crystal & space group & method & unit cell volume [Å³] & number of formula units Z \\
\hline
rock-salt LuS & Fm$\bar{3}$m & PET-OMat-S (machine-learned potential) & 155.5 & 4 \\